Simulation summary

r2SCAN+U run on PbY2CoO6 [P21/c] finished: sizes of spin moments (with spin-orbit coupling, Co) = 2.58 μB
PBEsol+SOC run on intermetallic WRu3 [P6_3/mmc] finished: plasma energy = 5.4 eV, root mean square Fermi speed = 0.38 ×10⁶ m/s, states of both spins at Fermi level = 1.10 per eV per atom, electron phonon coupling lambda = 0.71, transport electron phonon coupling = 0.71, phonon energy below which half of the transport coupling lies = 20 meV
GGA-PBEsol run on magnesium vanadium oxide Mg3V2O8 [Cmce], ε_biax = +1% in the (001) plane finished: volume = 11.2 Å³ per atom
r²SCAN run on intermetallic Fe6Co [C2/m] finished: electrons per atom (filled shells, Fe 3d) = 6.8, band centre from the Fermi level (filled shells, Fe 3d) = -2.42 eV, electrons per atom (filled shells, Co 3d) = 7.8, band centre from the Fermi level (filled shells, Co 3d) = -2.52 eV
HSE06 run on sodium magnesium bromide NaMgBr3 [P-6c2] finished: calculated least direct gap = 5.43 eV, calculated band gap with spin-orbit coupling = 5.24 eV, calculated least direct gap with spin-orbit coupling = 5.24 eV
r²SCAN run on francium rubidium manganese fluoride FrRbMnF5 [Pmmm] finished: energy of formation = -3.02 eV per atom
GGA-PBEsol run on CaMn2As2 [P4/nmm] (remark: not the ground state; doubtful) finished: extinction coefficient at 589 nm = 2.053
r2SCAN+rVV10 run on Cu (001) on top of rutile-type RuO2 (100) finished: work of separation = 1.96 J/m², work of adhesion (at most twice the metal's surface energy) = 1.96 J/m², contact angle = 92 degrees, spacing = 1.47 Å
r2SCAN+rVV10 shifted to the HSE06 gap run on cesium samarium tin sulfide CsSmSnS3 [P2_1/m] (remark: 4f levels left out) finished: calculated onset above band gap = 0.09 eV, onset of direct absorption at 10 per μm = 2.67 eV, direct absorption at 589 nm = 5.3 per μm, efficiency of an ideal solar cell 0.5 μm thick by direct absorption = 23.9 %
HSEsol run on InAlAsSb [Pmmn] finished: calculated band gap = 0.00 eV
GGA-PBEsol run on Cs5HF4 [C2/m] (remark: doubtful) finished: mean electron mass = 0.67 electron masses
r2SCAN with hybrid band edges run on amorphous Al0.6Ta0.4O1.9 on monolayer MoS2 (remark: a learned potential made the glass; this method failed its lab check) finished: electron barrier = 1.763 eV, hole barrier = 2.636 eV
PBEsol+SOC run on intermetallic Ta4WMo [P4/mmm] finished: plasma energy = 6.7 eV, root mean square Fermi speed = 0.55 ×10⁶ m/s, states of both spins at Fermi level = 0.97 per eV per atom, electron phonon coupling lambda = 0.54, transport electron phonon coupling = 0.48, phonon energy below which half of the transport coupling lies = 17 meV
r²SCAN run on Ta6Fe7 μ phase finished: log moment slope with log volume = 1.51, hydrostatic bulk modulus = 193 GPa
r²SCAN run on beta-BiTaO4 finished: shear modulus = 58.6 GPa, Young's modulus = 148 GPa, Poisson ratio = 0.26, density = 9.23 g/cm³, hydrostatic bulk modulus = 101 GPa, universal anisotropy index = 0.58 [lab value: BiTaO4 (phase not stated): density = 9.149 g/cm³ (from XRD lattice parameters)]
LDA run on In5As4Sb [I-4] (remark: doubtful: it includes the strain energy of another functional's geometry) finished: energy of formation = -0.17 eV per atom